Computed values

compound & space group & method & remark & excess enthalpy over a mechanical mixture of P-6m2 WN and P-6m2 WP [meV atom⁻¹] \\
\hline
hexagonal W$_{3}$P$_{2}$N & P-62c & SevenNet-l3i5 (machine-learned potential) & doubtful: the cell and its end members may not have kept one structure & 163.2 \\